We ran HSE on Au2Ag3 in R-3m, rhombohedral and found that its volume of the conventional unit cell (hexagonal axes, Z = 3) is 264.0 Å³.
When Ir4AgRh2 in Amm2, orthorhombic is calculated with PET-OMat-S (machine-learned potential), the cell volume V (Z = 4) is 414.6 Å³.
When CuAlSe2 in P3m1, trigonal is calculated with GGA-PBEsol, the cell volume is 86.15 Å³, the number of atoms in the cell is 4 and the volume per atom is 21.54 Å³.
We ran MACE-MPA-0+D3(BJ) (machine-learned potential) on KInO2 in P63/mmc, hexagonal and found that its unit-cell volume (Z = 2) is 117.7 Å³ and its volume per atom is 14.71 Å³.